Simulation summary

Compound & Space group & Case & Theory & Computed band gap E$_g$ [eV] & expt. \\
\hline
AuSr$_2$Te & Cmcm, no. 63 & - & r²SCAN+rVV10 & 0.00 & - \\
B$_4$CeMo$_3$O$_{12}$ & R32, no. 155 & - & HSE06 & 3.94 & - \\
Ti3MoCo2Si2Ge & Amm2 & - & HSE06 & 0.00 & - \\
ordered LaZn$_{0.5}$Cd$_{0.5}$ & Pmm2, no. 25 & - & HSE06 & 0.00 & - \\
MnPtRuZn & F$\bar{4}$3m, no. 216 & - & r2SCAN & 0.00 & - \\
Ni$_4$Pt$_4$V & I4/mmm, no. 139 & - & r2SCAN & 0.00 & - \\
B$_6$CrV$_2$ & P6/mmm, no. 191 & - & r2SCAN & 0.00 & - \\
Cu$_2$Li$_2$PuS$_4$ & C2/m, no. 12 & - & HSE06 & 0.88 & - \\
AgLi$_3$Te$_6$U$_2$ & C2/m, no. 12 & - & HSE06 & 1.29 & - \\
CoFe3(PO4)4 & Pm & - & HSE06 & 2.78 & - \\
Co3CuIn2 & P3m1 & at 4.5 GPa & LDA & 0.00 & - \\
AgIO4 & I41/a & - & HSE06 & 1.66 & band gap = 1.69 eV (direct) \\
TaMo2N & C2/m & on the lattice of TaV2N & HSE06 & 0.00 & - \\
HfO$_7$Pu$_3$ & Cmcm, no. 63 & - & HSE06 & 0.94 & - \\
O$_{12}$Sc$_5$Tc$_2$ & C2/m, no. 12 & - & HSE06 & 1.35 & - \\
ZrGeO4 & C2/m & on the lattice of TiGeO4 & DD-r²SCANH & 6.53 & - \\
In2AlSb3 & Imm2 & - & HSE06@PBE & 0.78 & - \\
Ni$_7$Pt$_5$ & Pmmm, no. 47 & - & HSE06 & 0.00 & - \\
MnCr2SiSe6 & R3 & - & r2SCAN & 0.21 & - \\
K2Ga2Sn & I4/mmm & - & HSE06 & 0.00 & - \\
Cu$_8$Ru & I4/mmm, no. 139 & using the RuNi$_8$ cell parameters & HSE06 & 0.00 & - \\
ordered In$_{0.25}$Al$_{0.75}$N & Amm2, no. 38 & -1.5% equibiaxial strain in (001) & HSE06 & 3.20 & - \\
Pt$_2$S$_3$ & R$\bar{3}$m, no. 166 & - & HSE06 & 0.00 & - \\
CdCs$_2$GeS$_4$ & I$\bar{4}$, no. 82 & - & PBEsol & 2.14 & - \\